Calculated properties

formula, symmetry, functional, DOS within ~0.2 eV of E_F [states/eV per atom]
Ta₂VSi₂C₅, P3m1, DFT-HSE06, 0.254